Calculated properties

r²SCAN+U run on LaW9O28 in P6mm finished: total spin magnetic moment with spin-orbit coupling = 1.17 μB per formula unit
r²SCAN+rVV10 run on K2LiNp3S8 in P1, triclinic finished: total spin magnetic moment with spin-orbit coupling = 7.62 μB per formula unit